First-principles data

We ran r²SCAN+rVV10 on cubic Si(110) on tetragonal CuAlS2(110), coincidence cell 2 (remark: not checked against measurements) and found that its valence offset (film less substrate) is 0.86 eV and its conduction offset (film less substrate) is -0.64 eV.

When the (112) surface of La2AlO4 (space group I4/mmm) is calculated with DFT-r2SCAN, the work function is 2.33 eV.

We ran DFT-r2SCAN on GaFeCo2 (space group Fm-3m, #225) (for T = 600 K) and found that its median free path (heat carriers) is 12 nm, its median speed (heat carriers) is 2.6 km/s and its median lifetime (heat carriers) is 4.5 ps.

When UCe2Cs3S6 (space group C2/m, #12) is calculated with r²SCAN+rVV10, the site moments (Ce) is 1.03 μB and the site moments (U) is 2.59 μB.

When Gd_Ag in Ag6W3O20Te4 (space group C2/c, #15) (Wyckoff position 8f (0.11, 0.15, 0.7)) is calculated with r²SCAN with HSE06 band edges, the unpaired electrons outside 4f shells (charge +2) is 0.00 and the unpaired electrons outside 4f shells (charge +1) is 1.

We ran r²SCAN shifted to the HSE06 gap on Nb2PaNa3N6 (space group C2/m, #12) and found that its calculated onset above band gap is 0.38 eV, its onset of direct absorption at 10 per μm is 2.73 eV, its direct absorption at 589 nm is 0.00 per μm and its efficiency of an ideal solar cell 0.5 μm thick by direct absorption is 9.2 %.

When the (F_N + F_i) complex in GaN is calculated with DFT-HSE06 (remark: F_i can rearrange into a lower defect), the binding energy (positive if they attract) (F_N(+2) + F_i(-1) → F_N–F_i(+1)) is 2.83 eV.

When ZnC2S2O6F6 (space group R-3) is calculated with r²SCAN+rVV10, the electron mass (in the ab plane) is 1.1 m_e.